{"compound": "InGaO3", "space_group": "R3c", "method": "r2SCAN", "cell volume V (hexagonal axes) [Å³]": 331.8, "number of formula units Z": 6, "volume per atom [Å³]": 11.06}
{"compound": "BaLi2Si3", "space_group": "P6/mmm", "method": "r2SCAN", "cell volume V [Å³]": 111.1, "number of formula units Z": 1}
{"compound": "Ni7PdFe4", "space_group": "Cmmm", "method": "r2SCAN", "cell volume V [Å³]": 274.0, "number of atoms in the cell": 24}
{"compound": "Pt2Li", "space_group": "Fd-3m", "method": "PET-OMAD-S (machine-learned potential)", "cell volume V [Å³]": 396.0, "number of atoms in the cell": 24}
{"compound": "Ru2KS6", "space_group": "Fd-3m", "method": "PBE", "cell volume V (72 atoms) [Å³]": 1662}
{"compound": "Ti4BN2", "space_group": "C2/m", "method": "r2SCAN", "cell volume V [Å³]": 160.6, "number of formula units Z": 2, "volume per atom [Å³]": 11.47}
{"compound": "TiAl7Ba16GeSb7S40", "space_group": "Cm", "method": "HSEsol", "cell volume V (Z = 2) [Å³]": 3792, "volume per atom [Å³]": 26.33}
{"compound": "BiInY6O2", "space_group": "Fm-3m", "method": "MACE-MPA-0 (machine-learned potential)", "cell volume V (Z = 4) [Å³]": 887.9, "volume per atom [Å³]": 22.20}
{"compound": "FeZr3", "space_group": "C2/m", "method": "r2SCAN", "cell volume V [Å³]": 323.2, "number of atoms in the cell": 16}
{"compound": "Pt12NiCo6", "space_group": "R-3", "method": "r2SCAN", "cell volume V (hexagonal axes, 57 atoms) [Å³]": 793.4, "volume per atom [Å³]": 13.92}
{"compound": "GaCoHfMg", "space_group": "F-43m", "method": "vdW-DF2", "cell volume V (Z = 4) [Å³]": 271.5}
{"compound": "Hf5TiMo2N4", "space_group": "C2", "method": "PBEsol", "cell volume V [Å³]": 337.0, "number of atoms in the cell": 24}
{"compound": "Ti2CN", "space_group": "P4/mmm", "method": "GFN1-xTB (tight binding)", "cell volume V (4 atoms) [Å³]": 38.11}
{"compound": "Zn4SnSSe4", "space_group": "R3m", "method": "HSE06", "cell volume V (hexagonal axes) [Å³]": 742.5, "number of formula units Z": 3}
{"compound": "Mn4BaSb12", "space_group": "Im-3", "method": "r2SCAN+rVV10", "cell volume V (Z = 2) [Å³]": 882.6, "volume per atom [Å³]": 25.96}
{"compound": "CuPt6Zr", "space_group": "P4/mmm", "method": "PET-OMAD-S (machine-learned potential)", "cell volume V (Z = 1) [Å³]": 120.2}
{"compound": "NaK2BrF2", "space_group": "P4/mmm", "method": "r2SCAN", "cell volume V [Å³]": 127.3, "number of atoms in the cell": 6}
{"compound": "Sr24InSb8O24B7", "space_group": "P-6m2", "method": "r2SCANh", "cell volume V (Z = 1) [Å³]": 1385}
{"compound": "Si3GeO8", "space_group": "P2", "method": "PBEsol", "cell volume V (12 atoms) [Å³]": 96.90}
{"compound": "M-type gadolinium orthotantalate", "space_group": "C2/c", "method": "PBEsol", "cell volume V (Z = 4) [Å³]": 298.7}
{"compound": "ReSSe", "space_group": "P-3m1", "method": "r2SCAN+D3(BJ)", "cell volume V (Z = 2) [Å³]": 112.3}
{"compound": "Mo2Ge", "space_group": "I4/mmm", "method": "HISS", "cell volume V (6 atoms) [Å³]": 88.57}
{"compound": "IrCu2", "space_group": "I4/mmm", "method": "PET-OMat-S (machine-learned potential)", "cell volume V [Å³]": 77.13, "number of atoms in the cell": 6, "volume per atom [Å³]": 12.86}
{"compound": "CrScC2", "space_group": "P63/mmc", "method": "r2SCAN", "cell volume V [Å³]": 83.20, "number of formula units Z": 2}
{"compound": "zinc-blende hafnium monocarbide", "method": "PET-MAD-S 1.6 (machine-learned potential)", "cell volume V [Å³]": 126.8, "number of atoms in the cell": 8, "volume per atom [Å³]": 15.86}
{"compound": "Pt2RhRu", "space_group": "I-4m2", "method": "r2SCAN", "cell volume V [Å³]": 115.3, "number of atoms in the cell": 8, "volume per atom [Å³]": 14.41}
{"compound": "Ni2Ba2O5", "space_group": "I41/amd", "method": "PBEsol", "cell volume V [Å³]": 536.4, "number of atoms in the cell": 36}
{"compound": "barium monosilicide (BaSi)", "space_group": "Cmcm", "method": "r2SCAN", "cell volume V (Z = 4) [Å³]": 253.0}
{"compound": "SnZr2HfO8", "space_group": "P-42m", "method": "vdW-DF", "cell volume V [Å³]": 142.0, "number of atoms in the cell": 12, "volume per atom [Å³]": 11.83}
{"compound": "SnAsBr", "space_group": "P3m1", "method": "rVV10", "cell volume V [Å³]": 87.90, "number of formula units Z": 1, "volume per atom [Å³]": 29.30}
{"compound": "hexagonal dilithium peroxide", "space_group": "P63/mmc", "method": "ωB97X", "cell volume V [Å³]": 65.73, "number of atoms in the cell": 8, "volume per atom [Å³]": 8.216}
{"compound": "CuCsSe2", "space_group": "Cmcm", "method": "LDA", "cell volume V [Å³]": 562.6, "number of formula units Z": 4}